Simulation summary

Q: What does an optimally tuned hybrid (PBE-based) give for Al$_2$GeTe (I$\bar{4}$2d)?
A: The tuned short-range exact-exchange mixing parameter is 26.6 % and the spatial spread of the Wannier orbital on which the hybrid functional is tuned is 3.94 Å².

Task: estimate the an optimally tuned hybrid (PBE-based) result for SbSiTe₃ (R3̄, No. 148).
Answer: tuned short-range exact-exchange mixing parameter 21.6 % and spatial spread of the Wannier orbital on which the hybrid functional is tuned 4.97 Å²

Task: estimate the an optimally tuned hybrid (PBE-based) result for half-Heusler yttrium platinum antimonide.
Answer: tuned short-range exact-exchange mixing parameter 17.4 % and spatial spread of the Wannier orbital on which the hybrid functional is tuned 4.85 Å²